DFT results

Compound & Symmetry & Functional & Result \\
\hline
Nb$_{10}$Sn$_7$ & P$\bar{3}$1m, No. 162 & DFT-HSE06 & conventional cell volume 330.7 Å³; number of atoms in the cell 17; volume per atom 19.45 Å³ \\
SrPb$_3$Se$_4$ & Cmmm, No. 65 & DFT-r2SCAN & conventional cell volume (16 atoms) 478.7 Å³ \\